* Ag2Al2Se3S in C2: DFT (r2SCAN) average linear CTE at 300 K 5.460 10⁻⁶/K, average Grüneisen parameter at 300 K 0.575, heat capacity at constant pressure (300 K) 182.96 J/(mol K), entropy at 298.15 K 289.36 J/(mol K)
* RhPt2 in Cmcm: DFT (r2SCAN) E_hull 6 meV/atom, energy of cohesion 5.62 eV atom⁻¹, DOS(E_F) 1.28 per eV per atom, band value of the electronic specific heat coefficient 9.06 mJ/(mol K²), crystal density 18.34 g/cm³, E_form (SOC) -0.025 eV atom⁻¹
* Ca2IrCu3Ge4 in P-4m2: DFT (r2SCAN) E_hull 63 meV/atom, energy of cohesion 4.28 eV atom⁻¹, DOS(E_F) 0.36 per eV per atom, band value of the electronic specific heat coefficient 8.5 mJ/(mol K²), crystal density 7.19 g/cm³, E_form (SOC) -0.429 eV atom⁻¹
* lithium orthoplumbate (Li4PbO4) in Cmcm: r2SCAN, quasi-harmonic to first order, at constant pressure, with the electrons' part, if any C_P (r²SCAN, T = 300 K) 171.0 J/(mol K)
* Zr3Cu2Zn9 in Immm: DFT (r2SCAN) E_hull 24 meV/atom, energy of cohesion 2.99 eV atom⁻¹, DOS(E_F) 0.40 per eV per atom, band value of the electronic specific heat coefficient 13.0 mJ/(mol K²), crystal density 7.62 g/cm³
* IrSi3As2 in P1: DFT (r2SCAN) vibrational entropy at 50 K 9.6 J/(mol K), vibrational entropy at 100 K 38.4 J/(mol K), vibrational entropy at 200 K 99.0 J/(mol K), vibrational entropy at 298 K 147.0 J/(mol K), vibrational entropy at 600 K 243.6 J/(mol K), vibrational entropy at 1000 K 318.0 J/(mol K)
* WCr2Al in Fm-3m: DFT (r2SCAN) E_hull 62 meV/atom, energy of cohesion 4.70 eV atom⁻¹, DOS(E_F) 0.09 per eV per atom, band value of the electronic specific heat coefficient 0.84 mJ/(mol K²), crystal density 9.57 g/cm³, E_form (SOC) -0.051 eV atom⁻¹
* In5GaS8 in I-4: DFT (r2SCAN) vibrational entropy at 50 K 78 J/(mol K), vibrational entropy at 100 K 196 J/(mol K), vibrational entropy at 200 K 381 J/(mol K), vibrational entropy at 298 K 507 J/(mol K), vibrational entropy at 600 K 743 J/(mol K), vibrational entropy at 1000 K 920 J/(mol K)